{"compound": "PtSi3P2", "space_group": "P1", "method": "r²SCAN", "ΔEf [eV/atom]": -0.46}
{"compound": "SnZn4Se5", "space_group": "I4/mmm, No. 139", "method": "HSE06", "ΔEf [eV/atom]": -0.47}
{"compound": "Sr4BiTe2Br", "space_group": "I4/mmm", "method": "r2SCAN+D3(BJ)-ATM", "ΔEf [eV/atom]": -1.88}
{"compound": "Ni7GeO12", "space_group": "R3, No. 146", "method": "r2SCAN+U", "ΔEf [eV/atom]": -1.13}